First-principles data

AM05 predicts that titanite-type CaSi$_2$O$_5$ has a conventional cell volume (32 atoms) of 323.8 Å³.
r2SCAN+rVV10 gives RhFeBaAs$_2$ (I$\bar{4}$m2) a unit cell volume of 202.7 Å³ and a number of atoms in the cell of 10.
PET-MAD-S 1.6 (machine-learned potential) predicts that KAcTe2 (R-3m) has a cell volume (hexagonal axes, 12 atoms) of 490.0 Å³.
SevenNet-0 (machine-learned potential) predicts that Ba2ZrPbO6 (P4/mmm) has a unit cell volume of 159.0 Å³, a number of atoms in the cell of 10 and a volume per atom of 15.90 Å³.